[r2SCAN] O3-NaRhO2: pressure coefficient of the highest zone-center phonon frequency = 3.62 cm⁻¹ per GPa, Gruneisen parameter of the highest-frequency Gamma-point phonon = 0.91, pressure derivative of the highest Raman-active phonon frequency = 3.62 cm⁻¹ per GPa, γ_min for Γ-point modes with ω > 50 cm⁻¹ = 0.74, B (hydrostatic compression) = 129 GPa, highest Γ-point phonon frequency without LO–TO splitting = 513 cm-1
[r2SCAN] rhombohedral lanthanum aluminium oxide [R-3c]: pressure coefficient of the highest zone-center phonon frequency = 5.85 cm⁻¹ per GPa, Gruneisen parameter of the highest-frequency Gamma-point phonon = 1.53, pressure derivative of the highest Raman-active phonon frequency = 2.01 cm⁻¹ per GPa, γ_min for Γ-point modes with ω > 50 cm⁻¹ = -4.31, B (hydrostatic compression) = 201 GPa, highest Γ-point phonon frequency without LO–TO splitting = 767 cm-1
[r2SCAN] PbGa2S4 [Cccm]: pressure coefficient of the highest zone-center phonon frequency = 6.45 cm⁻¹ per GPa, Gruneisen parameter of the highest-frequency Gamma-point phonon = 0.66, pressure derivative of the highest Raman-active phonon frequency = 6.45 cm⁻¹ per GPa, γ_min for Γ-point modes with ω > 50 cm⁻¹ = -0.11, B (hydrostatic compression) = 41 GPa, highest Γ-point phonon frequency without LO–TO splitting = 403 cm-1
[r2SCAN] dolomite-type CaSn(BO3)2: pressure coefficient of the highest zone-center phonon frequency = 5.19 cm⁻¹ per GPa, Gruneisen parameter of the highest-frequency Gamma-point phonon = 0.51, pressure coefficient of the highest-frequency Raman-active mode = 5.49 cm⁻¹ per GPa, γ_min for Γ-point modes with ω > 50 cm⁻¹ = -0.26, B (hydrostatic compression) = 122 GPa, highest Γ-point phonon frequency without LO–TO splitting = 1241 cm-1
[r2SCAN] NaAlSe2 [I-42d]: pressure coefficient of the highest zone-center phonon frequency = 9.74 cm⁻¹ per GPa, Gruneisen parameter of the highest-frequency Gamma-point phonon = 0.72, pressure derivative of the highest Raman-active phonon frequency = 9.74 cm⁻¹ per GPa, γ_min for Γ-point modes with ω > 50 cm⁻¹ = -0.47, B (hydrostatic compression) = 28 GPa, highest Γ-point phonon frequency without LO–TO splitting = 381 cm-1
[r2SCAN] BeAuScS3 [P3m1]: pressure coefficient of the highest zone-center phonon frequency = 7.34 cm⁻¹ per GPa, Gruneisen parameter of the highest-frequency Gamma-point phonon = 0.90, pressure derivative of the highest Raman-active phonon frequency = 7.34 cm⁻¹ per GPa, γ_min for Γ-point modes with ω > 50 cm⁻¹ = -0.62, B (hydrostatic compression) = 73 GPa, highest Γ-point phonon frequency without LO–TO splitting = 592 cm-1
[r2SCAN] RbNa2CuO2 [Pnnm]: pressure coefficient of the highest zone-center phonon frequency = 9.04 cm⁻¹ per GPa, Gruneisen parameter of the highest-frequency Gamma-point phonon = 0.46, pressure derivative of the highest Raman-active phonon frequency = 10.21 cm⁻¹ per GPa, γ_min for Γ-point modes with ω > 50 cm⁻¹ = -1.07, B (hydrostatic compression) = 34 GPa, highest Γ-point phonon frequency without LO–TO splitting = 662 cm-1